First-principles data

## rhombohedral TiSn₂S₃Se₃ in R3, ultrathin sheet, 1L
r2SCAN+D3(BJ) results
cleavage energy: 0.30 J/m2